| Compound | Space group | Functional | Remark | Result |
|---|---|---|---|---|
| TaPtTe₄ | No. 10 | rev-vdW-DF2 | - | volume of the unit cell (6 atoms) 170.9 Å³; volume per atom 28.48 Å³ |
| Ba₂SeH₂ | No. 164 | MACE-MPA-0 (machine-learned potential) | - | volume of the unit cell (5 atoms) 138.4 Å³ |
| PbAl₂O₅ | No. 63 | DFT-r2SCAN | - | volume of the unit cell (Z = 4) 370.9 Å³; volume per atom 11.59 Å³ |
| CsPH | No. 1 | DFT-PBEsol | - | volume of the unit cell (6 atoms) 185.1 Å³ |
| Cs₃AgPb₄ | No. 59 | DFT-r2SCAN | - | volume of the unit cell (Z = 2) 738.4 Å³; volume per atom 46.15 Å³ |
| BaSrIr2Ge6 | Amm2 | DFT-r2SCAN | - | volume of the unit cell (20 atoms) 415.5 Å³ |
| Ag₂InVO₅ | No. 99 | DFT-r2SCAN | - | volume of the unit cell 119.9 Å³; number of formula units Z 1 |
| ScAlN2 | P4/mmm | rSCAN | - | volume of the unit cell 39.85 Å³; number of atoms in the cell 4 |
| Sr16CdCo7Te8O48 | P-1 | r2SCAN+U | - | volume of the unit cell (Z = 1) 1022 Å³ |
| β-cristobalite SiO₂ | No. 122 | non-SCC DFTB (tight binding) | - | volume of the unit cell 169.0 Å³; number of formula units Z 4 |
| Ag₄₀GeSi₇O₃₂ | No. 8 | HSEsol | - | volume of the unit cell 2219 Å³; number of atoms in the cell 160 |
| GaAl₄AsSb₄ | No. 1 | DFT-PBE | doubtful: it relaxed to a cell whose proportions differ from the given one's by over 8% | volume of the unit cell 287.5 Å³; number of formula units Z 1 |
| RbAgBrCl | Cmcm | r2SCAN+rVV10 | - | volume of the unit cell 454.9 Å³; number of atoms in the cell 16 |
| Mg3YLu2Ir2Au | Amm2 | DFT-r2SCAN | - | volume of the unit cell 367.5 Å³; number of atoms in the cell 18; volume per atom 20.42 Å³ |
| SiC | No. 187 | GFN1-xTB (tight binding) | - | volume of the unit cell (Z = 1) 19.55 Å³; volume per atom 9.773 Å³ |
| Zr₂SSe₃ | No. 164 | DFT (LDA) | - | volume of the unit cell 276.1 Å³; number of formula units Z 2 |
| InGa₃SbP₃ | No. 160 | PET-OMat-S (machine-learned potential) | - | volume of the unit cell (hexagonal axes) 585.7 Å³; number of formula units Z 3; volume per atom 24.40 Å³ |
| CdIn2SiO6 | R3 | DFT-PBEsol | - | volume of the unit cell (hexagonal axes) 670.9 Å³; number of atoms in the cell 60 |
| Sr2LiAuO4 | P4/mmm | DFT-r2SCAN | - | volume of the unit cell (Z = 1) 111.8 Å³; volume per atom 13.97 Å³ |
| MnIr2Cu | P4/nmm | DFT-r2SCAN | - | volume of the unit cell (Z = 2) 105.6 Å³ |
| Ta2RhCo | Pmmm | GAM | - | volume of the unit cell (Z = 1) 60.37 Å³; volume per atom 15.09 Å³ |
| CsCdF3 | Pm-3m | PET-OMat-S+D3(BJ) (machine-learned potential) | - | volume of the unit cell 92.87 Å³; number of atoms in the cell 5 |
| HfS₂BrCl | No. 1 | PET-MAD-S 1.6+D3(BJ) (machine-learned potential) | - | volume of the unit cell 247.8 Å³; number of formula units Z 2; volume per atom 24.78 Å³ |
| Cs₄WTeO₆ | No. 143 | DFT (LDA) | - | volume of the unit cell (12 atoms) 299.7 Å³ |
| TlAlSe₂ | No. 140 | HSE06+D3 | - | volume of the unit cell (16 atoms) 394.6 Å³ |
| AlW₂ | No. 69 | DFT-PBEsol | - | volume of the unit cell 183.9 Å³; number of atoms in the cell 12; volume per atom 15.32 Å³ |
| AgTaS₃ | No. 38 | DFT (LDA) | - | volume of the unit cell (Z = 2) 184.5 Å³; volume per atom 18.45 Å³ |
| MnCoOS | No. 8 | DFT-PBE | - | volume of the unit cell (8 atoms) 109.7 Å³ |
| TiWO₅ | No. 26 | DFT-PBEsol | - | volume of the unit cell (14 atoms) 222.3 Å³; volume per atom 15.88 Å³ |
| Cs₂NaBiCl₆ | No. 225 | r2SCAN+rVV10 | - | volume of the unit cell (Z = 4) 1248 Å³; volume per atom 31.20 Å³ |
| Sr₂MoWO₈ | No. 82 | DFT-PBE | - | volume of the unit cell 362.6 Å³; number of atoms in the cell 24 |
| Y₃Au₂Cu₃ | No. 189 | DFT-PBEsol | - | volume of the unit cell (8 atoms) 158.6 Å³ |